Formula & Space group & Theory & Remark & Result \\
\hline
FeCo7 & P-6m2, #187 & HSE06 & doubtful: the cell isn't fully relaxed & cell volume 93.87 Å³; number of atoms in the cell 8 \\
PdPt6In & P4/mmm, #123 & r2SCAN & - & cell volume V 125.4 Å³; number of formula units Z 1 \\
TlGaSeTe & P-6m2, #187 & r²SCAN+D3(BJ) & - & volume of the unit cell 242.3 Å³; number of formula units Z 2; volume per atom 30.29 Å³ \\
Li2MnFeO4 & P2, #3 & PBE & - & conventional cell volume 73.23 Å³; number of atoms in the cell 8 \\
Ti4C3 & C2/m & HSE06 & - & cell volume V 158.5 Å³; number of atoms in the cell 14 \\
dinickel boride & I4/mcm, #140 & r²SCANh & - & unit cell volume 101.3 Å³; number of formula units Z 4 \\
NaSbS3 & R3c & PBEsol & - & unit-cell volume (hexagonal axes, Z = 6) 675.4 Å³ \\
WTiCSi & R3m, #160 & PET-OMAD-S (machine-learned potential) & - & cell volume V (hexagonal axes, Z = 3) 152.8 Å³ \\
AgTaO3 & R-3c & r²SCAN+D3(BJ)-ATM & - & cell volume V (hexagonal axes) 361.3 Å³; number of formula units Z 6 \\
VPtNi & P-6m2 & optB86b-vdW & - & unit cell volume (Z = 1) 38.91 Å³ \\
MgAl2Se4 & I-42m, #121 & r²SCAN+rVV10 & - & cell volume (14 atoms) 348.0 Å³; volume per atom 24.86 Å³ \\
cotunnite hafnium(IV) oxide & - & HISS & - & unit cell volume 117.7 Å³; number of formula units Z 4; volume per atom 9.811 Å³ \\
PdNiGe & Pmn2_1, #31 & PBEsol & - & volume of the conventional unit cell 158.7 Å³; number of atoms in the cell 12; volume per atom 13.23 Å³ \\
zinc-blende GaSb & F-43m & r²SCAN+rVV10 & - & unit cell volume (Z = 4) 227.4 Å³; volume per atom 28.42 Å³ \\
Mg4SnGeSi2N8 & P1, #1 & r2SCAN & - & unit cell volume 186.3 Å³; number of atoms in the cell 16; volume per atom 11.64 Å³ \\
Cu3SbSe3 & Pnma & LAK & - & cell volume V 631.4 Å³; number of atoms in the cell 28 \\
MgAu2S2 & P3_121, #152 & r²SCAN+rVV10 & - & volume of the conventional unit cell (Z = 3) 327.8 Å³ \\
EuCo2Os2B4 & P-4, #81 & PBE & - & volume of the conventional unit cell (Z = 2) 211.3 Å³ \\
Ca2GeS4 & P2_1/m, #11 & MACE-MPA-0 (machine-learned potential) & - & cell volume V (14 atoms) 328.6 Å³; volume per atom 23.47 Å³ \\
S & P21/c & HSE06+D3 & - & volume of the unit cell 1010 Å³; number of atoms in the cell 36 \\
Lu2ScSn3O6 & C2/m, #12 & PBEsol & - & unit cell volume 379.2 Å³; number of formula units Z 2 \\
KCsLiVTe4 & I-4, #82 & r²SCAN+SOC & - & unit-cell volume 631.3 Å³; number of formula units Z 2 \\
Hf2Zr2CN3 & Cmmm, #65 & MACE-MPA-0 (machine-learned potential) & - & conventional cell volume 193.2 Å³; number of formula units Z 2 \\
Ba2MgTeO6 & Fm-3m & r2SCAN & - & unit cell volume 536.8 Å³; number of atoms in the cell 40 \\